Calculated properties

| Formula | Space group | Theory | Result |
|---|---|---|---|
| Tl2PbMo2O8 | R-3m, rhombohedral | r²SCAN | cell volume per atom 17.6 A^3/atom |
| P4O7S | Cm | r2SCAN+rVV10 | net spin moment 0.00 Bohr magnetons per atom |
| ε-Cd(IO3)2 | - | r2SCAN, of the electrons alone, at long wavelengths | RI 2.015; birefringence δ 0.076 |
| AsClF4 | Pmmn | rev-vdW-DF2 | ΔHf -1.78 eV per atom |